With PBE0, we obtain for K2Si2O5 (Cc) a calculated minimum direct band gap of 6.85 eV. Calculations on Zn3TeSe2 (Cc) with DFT-HSE06 yield a calculated minimum direct band gap of 2.27 eV. Calculations on NaCaVO4 (Cmcm) with DFT-HSE06 yield a calculated minimum direct band gap of 5.38 eV and a calculated Eg (with SOC) of 5.38 eV. With DFT-HSE06, we obtain for Lu4MnS7 (Cm) a calculated minimum direct band gap of 2.09 eV. Calculations on InAgTe2 (I-42d, tetragonal) with DFT-HSE06 yield a calculated minimum direct band gap of 0.99 eV. Experiment gives InAgTe2 (I-42d) a smallest direct gap of 1.12 eV (300 K, absorption). With DFT-r2SCAN, we obtain for Pb4B2O10S (P21/c, monoclinic) a calculated minimum direct band gap of 3.62 eV and a calculated Eg (with SOC) of 3.23 eV. In experiments on it, the band gap is 4.03 eV (monoclinic). Calculations on SeO2 (P42/mbc) with HSE06+D3 yield a calculated minimum direct band gap of 5.46 eV.